DFT (r2SCAN) run on Ta2C (space group Pbcn) finished: conventional cell volume = 165.4 Å³, number of atoms in the cell = 12
DFT (r2SCAN) run on YbNiH2 (space group P4/mmm) finished: conventional cell volume (Z = 1) = 40.68 Å³
optPBE-vdW run on MgZnTe2 (space group P3m1) finished: conventional cell volume (4 atoms) = 129.0 Å³
DFT (r2SCAN) run on BaSiBi (space group P1) finished: conventional cell volume (21 atoms) = 766.9 Å³
DFT (PBE) run on Sn2Cd4Se3Te3 (space group Cm) finished: conventional cell volume = 668.7 Å³, number of atoms in the cell = 24
DFT (PBEsol) run on LaZnSb (space group P6_3/mmc) finished: conventional cell volume (Z = 4) = 298.2 Å³
PBEsol+D3(BJ) run on CdBeSSe (space group P3m1) finished: conventional cell volume = 240.0 Å³, number of formula units Z = 3
DFT (r2SCAN) run on YScNb2O8 (space group I-4) finished: conventional cell volume (24 atoms) = 279.3 Å³, volume per atom = 11.64 Å³
DFT (PBEsol) run on Ga2AlAsSeS2 (space group Cm) finished: conventional cell volume (Z = 2) = 316.3 Å³
DFT (PBEsol) run on Sn3Ge2SiN8 (space group Pm) finished: conventional cell volume = 196.9 Å³, number of atoms in the cell = 14
DFT (r2SCAN) run on Nb2V3Ga (space group R-3m) finished: conventional cell volume (hexagonal axes, 54 atoms) = 825.1 Å³
DFT (r2SCAN) run on Hf2Zr8NiSb5 (space group I422) finished: conventional cell volume = 683.2 Å³, number of atoms in the cell = 32
r²SCAN+rVV10 run on Na2HgPb (space group Fm-3m) finished: conventional cell volume = 399.8 Å³, number of atoms in the cell = 16
DFT (r2SCAN) run on Be2C (space group Fm-3m) finished: conventional cell volume = 81.93 Å³, number of formula units Z = 4
PET-OMat-S (machine-learned potential) run on LiBSiO4 (space group I-4) finished: conventional cell volume (14 atoms) = 136.2 Å³, volume per atom = 9.730 Å³
DFT (PBE) run on NiAl2In (space group P2/m) finished: conventional cell volume (8 atoms) = 135.7 Å³, volume per atom = 16.96 Å³